Computed values

| crystal | space group | system | functional | remark | result |
|---|---|---|---|---|---|
| amorphous ITZO (In:Zn:Sn = 70:20:10) | - | - | r2SCAN+rVV10 | a learned potential made the glass | density 6.63 g/cm³ |
| TiIrBe2 | Fm-3m | - | r²SCAN | - | density 9.47 g/cm³; cohesive energy 5.45 eV/atom; states at Fermi level 0.304 per eV per atom |
| Fe2Ge | Pbcm | no spin | r²SCAN | - | density 8.98 g/cm³; cohesive energy 3.86 eV/atom; states at Fermi level 1.724 per eV per atom |
| amorphous hafnium titanium aluminum oxide (Ti/(Hf+Ti+Al) = 0.19, Al/(Hf+Ti+Al) = 0.18) | - | - | r2SCAN+rVV10 | a learned potential made the glass | density 7.642 g/cm³; Young's modulus 138.179 GPa; mean coordination of the cations 6.010; mean bond length 2.038 Å; formation energy -3.567 eV/atom |
| Cr2Re | Fd-3m | - | r²SCAN | - | density 12.98 g/cm³; energy above competing phases 192 meV/atom; cohesive energy 4.65 eV/atom; states at Fermi level 1.03 per eV per atom |
| zircon-type GdCrO4 | - | - | r2SCAN+U | - | density 5.56 g/cm³; energy above competing phases -6 meV/atom |
| VMoSe2Te2 | P-6m2 | - | rVV10 | - | density 6.515 g/cm³; mean distance to the nearest neighbour 2.653 Å; lattice constant a 3.485 Å; lattice constant c 13.57 Å; mean distance from the V site to its 6 nearest neighbours 2.706 Å |
| Nb2V4InSn | Pmmn | - | r²SCAN | - | density 7.67 g/cm³; energy above competing phases 13 meV/atom; cohesive energy 4.80 eV/atom; states at Fermi level 0.71 per eV per atom |
| Co9Al | P4/m | - | r²SCAN | - | density 8.29 g/cm³; cohesive energy 4.70 eV/atom; states at Fermi level 0.86 per eV per atom |
| In6SnBi | P4/mmm | - | r²SCAN | elastically unstable | density 7.67 g/cm³ |
| Pb2Bi2Se5 | P-3m1 | - | vdW-DF-cx | - | density 7.96 g/cm³; energy above competing phases 2 meV/atom |
| Ba4CuSb3O12 | Im-3m | - | r²SCAN | - | density 6.90 g/cm³ |
| Y3Fe2CoNi6 | R-3m | - | r²SCAN | - | density 7.50 g/cm³ |
| AcCuTe2 | P21/c | - | r2SCAN+rVV10 | - | density 7.60 g/cm³; energy above competing phases 77 meV/atom; cohesive energy 4.41 eV/atom |
| TmHF2 | P-3m1 | - | r²SCAN | - | density 6.54 g/cm³ |
| PdAl4Si | R-3m | - | r²SCAN | - | density 3.839 g/cm³; mean distance to the nearest neighbour 2.516 Å; lattice constant a 4.225 Å; lattice constant c 20.35 Å; mean distance from the Pd site to its 8 nearest neighbours 2.527 Å |
| Fe3Pd2Pt | Cmmm | - | r²SCAN | - | density 11.57 g/cm³; energy above competing phases 9 meV/atom; cohesive energy 4.84 eV/atom; states at Fermi level 0.60 per eV per atom |
| La2Ag3In4Ga | P-4m2 | - | r²SCAN | - | density 7.73 g/cm³ |
| amorphous zirconium tantalum oxide (Zr0.76Ta0.24O2.12) | - | - | r2SCAN+rVV10 | a learned potential made the glass | density 6.203 g/cm³; Young's modulus 122.856 GPa; mean coordination of the cations 6.401; mean bond length 2.100 Å; formation energy -3.493 eV/atom |
| Tl2V3O8 | P4bm | - | r2SCAN+U | - | density 5.29 g/cm³; energy above competing phases -16 meV/atom |
| Rb2TcBr6 | Fm-3m | - | r2SCAN+rVV10 | - | density 4.41 g/cm³; energy above competing phases -117 meV/atom; cohesive energy 3.22 eV/atom |
| Co2HfSnO6 | Pna21 | - | r2SCAN+U+rVV10 | - | density 7.13 g/cm³; energy above competing phases 76 meV/atom |
| amorphous Zn57In24Hf14Al5 oxide | - | - | r2SCAN+rVV10 | a learned potential made the glass | density 6.398 g/cm³; Young's modulus 103.146 GPa; mean coordination of the cations 4.743; mean bond length 2.037 Å; formation energy -2.081 eV/atom |
| MnCr2CuN | P4/mmm | - | r²SCAN | - | density 6.547 g/cm³; mean distance to the nearest neighbour 2.111 Å; lattice constant a 3.881 Å; lattice constant c 3.982 Å; mean distance from the Cr site to its 2 nearest neighbours 1.940 Å |